Computed values

When CrMo₄V₄ in I4/mmm is calculated with r²SCAN, the V 3d orbital occupancy per atom is 3.9, the occupied V 3d band center relative to the Fermi level is -1.61 eV, the Mo 4d orbital occupancy per atom is 5.3, the occupied Mo 4d band center relative to the Fermi level is -2.46 eV, the Cr 3d orbital occupancy per atom is 5.2 and the occupied Cr 3d band center relative to the Fermi level is -1.59 eV.
When Pt₂TaTi in Cmmm is calculated with r²SCAN, the Ti 3d orbital occupancy per atom is 2.9, the occupied Ti 3d band center relative to the Fermi level is -2.08 eV, the Ta 5d orbital occupancy per atom is 4.0, the occupied Ta 5d band center relative to the Fermi level is -2.83 eV, the Pt 5d orbital occupancy per atom is 8.8 and the occupied Pt 5d band center relative to the Fermi level is -4.33 eV.